DFT results

amorphous Zr2Al2O7, Pb on Al's site, mean over sites / HSE (remark: this method failed its lab check; a learned potential made the glass) / charge-state transition level (0/+) referenced to the VBM 2.66 eV / charge-state transition level (0/+) under the CBM 2.61 eV / charge-state transition level (−/0) referenced to the VBM 1.88 eV / charge-state transition level (−/0) under the CBM 3.39 eV / charge-state transition level (−/+) referenced to the VBM 2.27 eV / charge-state transition level (−/+) under the CBM 3.00 eV
Ba1 N4 O4 Si4 Sr1 (P1) / r²SCAN (remark: signs depend on the cell's orientation) / piezoelectric charge coefficient d11 -0.1 pC/N / piezoelectric charge coefficient d12 -0.7 pC/N / piezoelectric charge coefficient d13 1.0 pC/N / piezoelectric charge coefficient d14 0.4 pC/N / piezoelectric charge coefficient d15 -6.5 pC/N / piezoelectric charge coefficient d16 5.1 pC/N
cesium lead thallium chloride (CsPbTlCl6) (P312), ε_biax = +2% in the (11-20) plane / r²SCAN+SOC / energy difference ΔE with respect to the unstrained lattice 0.800 meV per atom / mean in-plane stress σ_∥ (positive = tensile) 0.178 GPa
HfTiSn intermetallic (P-62m) / r²SCAN / bare conduction-electron plasma energy E_p 2.54 eV / smallest principal value of unscreened ħω_p 1.58 eV / lowest plasmon frequency 16.63 eV / plasmonic FOM (−Re ε/Im ε) at 633 nm 0.30 / solar absorptivity of the opaque material 46 % / VLT (10 nm film) 35 %
barium vanadium nitride (BaVN2) (Cmce), (021) facet, outermost layer VN2, subsurface BaV / r²SCAN / theoretical surface bandgap E_g 0.00 eV
At2 Lu2 Si1 (R-3m) / r²SCAN+rVV10 shifted to the HSE06 gap / theoretical optical absorption onset relative to E_g 0.63 eV / direct optical absorption onset E_onset at 10 μm⁻¹ 1.09 eV / direct absorption coefficient at 589 nm 38 per μm / ideal solar cell efficiency η (thickness L = 0.5 μm, direct absorption) 6.8 %
Cs2ZrBr4F2 (C2/m) / r²SCAN+rVV10 / principal component of the electric field gradient at the cesium site 5.21 ×10²¹ V/m² / η_Q(Cs) 0.52 / unsigned quadrupole coupling constant (QCC) of Cs 0.432 MHz / maximum cesium nuclear quadrupole resonance (NQR) frequency 0.090 MHz / principal component of the electric field gradient at the zirconium site -20.1 ×10²¹ V/m² / η_Q(Zr) 0.01
NbS4 (C2/c), electrons / r²SCAN+SOC (remark: The undoped crystal's own electrons and holes change the coefficient by 10 μV/K or more up to 10¹⁸ per cm³ at 900 K, and the second set's often at heavier doping and lower temperature too. Those values hang on the gap, and on giving electrons and holes the same relaxation time. r2SCAN usually makes a gap too narrow) / Seebeck coefficient at room temperature and a carrier concentration of 1e+18 cm⁻³ -566 uV/K / Seebeck coefficient at room temperature and a carrier concentration of 1e+19 cm⁻³ -370 uV/K / Seebeck coefficient at room temperature and a carrier concentration of 1e+20 cm⁻³ -191 uV/K / Seebeck coefficient at room temperature and a carrier concentration of 1e+21 cm⁻³ -69 uV/K
RbMnSn2Br8 (P-1) / HSE / largest absolute integrated magnetization in any Mn atomic sphere 4.36 μB
RbNaSeO4 (P63) / HSE / theoretical band gap E_g 5.76 eV
yttrium rhodium silicide (YRh2Si) (P63/mmc) / r²SCAN / superconducting T_c for a Coulomb pseudopotential of 0.10 0.00 K / superconducting T_c for a Coulomb pseudopotential of 0.16 0.00 K
Ag1 S1 Te1 (P1) / r²SCAN+rVV10 / formation energy per atom 0.03 eV/atom
B1 Cu1 Hg2 S4 (I-4), substitutional N on the S site, growth conditions giving the lowest defect formation energy / r²SCAN with HSE06 band edges / ΔH_f (E_F = E_VBM + E_g/2) 3.76 eV
cubic iron monosilicide (110)/cubic magnesium germanide (110) / r²SCAN+rVV10 with HSE06 band edges / VBO (FeSi relative to Mg2Ge) -0.21 eV / CBO (FeSi relative to Mg2Ge) 0.82 eV
Ca1 Na1 Nb1 O6 Zr1 (P21) / r²SCAN / net magnetization 0.00 μB per atom
titanium bismuth antimonide (TiBi2Sb) (Cmc21) / MACE-MPA-0 (machine-learned potential) / Hill shear modulus 27.39 GPa / VRH-averaged elastic modulus E 72.76 GPa / Poisson's ratio (Voigt–Reuss–Hill average) 0.329 / longitudinal wave velocity of the polycrystalline aggregate 3.337 km s⁻¹ / transverse acoustic velocity v_T in polycrystalline form 1.686 km s⁻¹ / elastic Debye temperature θ_D 191.7 K